Simulation summary

Within Boltzmann equation in r²SCAN+U, with Er's mass set to 141, ErCrTeO6 [P-31c] (temperature: 300, mass of: Er, mass: 141.0) (remark: without scattering by spins) is found to have a lattice thermal conductivity along the b axis at 300 K (BTE, r2SCAN+U) with the atomic mass of one element modified of 13.70 W/m-K and a c-axis lattice thermal conductivity at 300 K from the Boltzmann transport equation in r2SCAN+U with the atomic mass of one element modified of 11.51 W/m-K.